First-principles data

Formula; Space group; Functional; Result
monoclinic C₈H₄Cu₂IN₅; C2/c; r²SCAN+rVV10; "average Bader volume per Cu atom 13.4 Å³; average Bader volume per C atom 10.2 Å³; average Bader volume per N atom 12.3 Å³; average Bader volume per H atom 6.0 Å³; average Bader volume per I atom 43.9 Å³"
tetragonal PtFe₂Zr₅; I4/mcm; r²SCAN; "average Bader volume per Zr atom 16.5 Å³; average Bader volume per Fe atom 20.1 Å³; average Bader volume per Pt atom 29.7 Å³"
monoclinic Ti₂O(PO₄)₂·H₂O; P2₁; r²SCAN; "average Bader volume per Ti atom 7.0 Å³; average Bader volume per H atom 1.9 Å³; average Bader volume per P atom 2.7 Å³; average Bader volume per O atom 14.9 Å³"
CaMnGe2O7; C2; r²SCAN+U; "average Bader volume per Ca atom 11.5 Å³; average Bader volume per Mn atom 6.9 Å³; average Bader volume per Ge atom 7.7 Å³; average Bader volume per O atom 13.7 Å³"
CeOsSi3; I4mm; r²SCAN; "average Bader volume per Ce atom 19.3 Å³; average Bader volume per Os atom 24.5 Å³; average Bader volume per Si atom 14.9 Å³"
cubic Rh₃ScC; Pm3̄m; r²SCAN; "average Bader volume per Sc atom 10.1 Å³; average Bader volume per Rh atom 16.7 Å³; average Bader volume per C atom 7.2 Å³"
tetragonal Ni₄Y₂GeSb₃; P4̄m2; r²SCAN; "average Bader volume per Y atom 16.1 Å³; average Bader volume per Ni atom 15.1 Å³; average Bader volume per Ge atom 18.6 Å³; average Bader volume per Sb atom 23.8 Å³"
orthorhombic Rh₅CoV₆; Immm; r²SCAN; "average Bader volume per V atom 9.9 Å³; average Bader volume per Co atom 13.3 Å³; average Bader volume per Rh atom 17.2 Å³"